Calculated properties

CsBa11Th4Au24Zn8 (P6mm) | r2SCAN | γ (most stable face and termination) 0.38 J/m^2 | work function of the most stable termination of the lowest-energy surface 2.13 eV